DFT results

Ga2CuSr3 in Pnma
functional: r2SCAN
Sr 4d partial density of states at the Fermi level per eV per Sr atom: 0.52
Cu 3d partial density of states at the Fermi level per eV per Cu atom: 0.13
Ga 4s partial density of states at the Fermi level per eV per Ga atom: 0.016
Ga 4p partial density of states at the Fermi level per eV per Ga atom: 1.21

Co2Rh4GaAl in P4/mmm
functional: r2SCAN
Co 3d partial density of states at the Fermi level per eV per Co atom: 0.67
Rh 4d partial density of states at the Fermi level per eV per Rh atom: 0.20
Ga 4s partial density of states at the Fermi level per eV per Ga atom: 0.022
Ga 4p partial density of states at the Fermi level per eV per Ga atom: 0.093
Al 3p partial density of states at the Fermi level per eV per Al atom: 0.084

LaCo2Ga in R-3m
functional: r2SCAN
La 5d partial density of states at the Fermi level per eV per La atom: 0.47
La 4f partial density of states at the Fermi level per eV per La atom: 0.048
Co 3d partial density of states at the Fermi level per eV per Co atom: 0.48
Ga 4s partial density of states at the Fermi level per eV per Ga atom: 0.013
Ga 4p partial density of states at the Fermi level per eV per Ga atom: 0.23

PtCa2Ge3 in Fmmm
functional: r2SCAN
Ca 3d partial density of states at the Fermi level per eV per Ca atom: 0.25
Pt 5d partial density of states at the Fermi level per eV per Pt atom: 0.23
Ge 4s partial density of states at the Fermi level per eV per Ge atom: 0.008
Ge 4p partial density of states at the Fermi level per eV per Ge atom: 0.36

Zn16CuZr2 in R3m
functional: r2SCAN
Zr 4d partial density of states at the Fermi level per eV per Zr atom: 0.89
Cu 3d partial density of states at the Fermi level per eV per Cu atom: 0.049
Zn 3d partial density of states at the Fermi level per eV per Zn atom: 0.005

Sc2VPt9 in P4/mmm
functional: r2SCAN
Sc 3d partial density of states at the Fermi level per eV per Sc atom: 0.12
V 3d partial density of states at the Fermi level per eV per V atom: 1.06
Pt 5d partial density of states at the Fermi level per eV per Pt atom: 0.65

BiSnAu2Ba in I-4m2
functional: r2SCAN+rVV10
Ba 5d partial density of states at the Fermi level per eV per Ba atom: 0.38
Au 5d partial density of states at the Fermi level per eV per Au atom: 0.092
Sn 5s partial density of states at the Fermi level per eV per Sn atom: 0.050
Sn 5p partial density of states at the Fermi level per eV per Sn atom: 0.54
Bi 6s partial density of states at the Fermi level per eV per Bi atom: 0.026
Bi 6p partial density of states at the Fermi level per eV per Bi atom: 0.34

SnAuAg4 in Amm2
functional: r2SCAN
Ag 4d partial density of states at the Fermi level per eV per Ag atom: 0.044
Au 5d partial density of states at the Fermi level per eV per Au atom: 0.058
Sn 5s partial density of states at the Fermi level per eV per Sn atom: 0.087
Sn 5p partial density of states at the Fermi level per eV per Sn atom: 0.42

Al5Ni2TaTi2 in P4/mbm
functional: r2SCAN
Ti 3d partial density of states at the Fermi level per eV per Ti atom: 1.37
Ta 5d partial density of states at the Fermi level per eV per Ta atom: 0.86
Ni 3d partial density of states at the Fermi level per eV per Ni atom: 0.58
Al 3p partial density of states at the Fermi level per eV per Al atom: 0.24

PtScAs in P-62m
functional: r2SCAN
Sc 3d partial density of states at the Fermi level per eV per Sc atom: 0.19
Pt 5d partial density of states at the Fermi level per eV per Pt atom: 0.038
As 4s partial density of states at the Fermi level per eV per As atom: 0.004
As 4p partial density of states at the Fermi level per eV per As atom: 0.045

In3Ga2Bi4 in C2/m
functional: r2SCAN+rVV10
In 5s partial density of states at the Fermi level per eV per In atom: 0.13
In 5p partial density of states at the Fermi level per eV per In atom: 0.26
Ga 4s partial density of states at the Fermi level per eV per Ga atom: 0.13
Ga 4p partial density of states at the Fermi level per eV per Ga atom: 0.20
Bi 6s partial density of states at the Fermi level per eV per Bi atom: 0.036
Bi 6p partial density of states at the Fermi level per eV per Bi atom: 0.45

AlInAg3 in P21/c
functional: r2SCAN
Ag 4d partial density of states at the Fermi level per eV per Ag atom: 0.056
In 5s partial density of states at the Fermi level per eV per In atom: 0.15
In 5p partial density of states at the Fermi level per eV per In atom: 0.33
Al 3p partial density of states at the Fermi level per eV per Al atom: 0.37